| Crystal | Symmetry | Functional | Result |
|---|---|---|---|
| Nb₄AuGeC₂ | P6̄m2 | DFT-r2SCAN | mean Bader basin volume V_Bader of Nb 13.0 Å^3; mean Bader basin volume V_Bader of Au 23.3 Å^3; mean Bader basin volume V_Bader of Ge 19.8 Å^3; mean Bader basin volume V_Bader of C 11.4 Å^3 |
| Cu₃ZnTe₄ | P4̄3m | DFT-r2SCAN | mean Bader basin volume V_Bader of Cu 15.4 Å^3; mean Bader basin volume V_Bader of Zn 14.1 Å^3; mean Bader basin volume V_Bader of Te 33.0 Å^3 |
| Sr2FeAmO6 | Fm-3m | r2SCAN+U | mean Bader basin volume V_Bader of Sr 17.1 Å^3; mean Bader basin volume V_Bader of Fe 7.1 Å^3; mean Bader basin volume V_Bader of Am 13.8 Å^3; mean Bader basin volume V_Bader of O 13.5 Å^3 |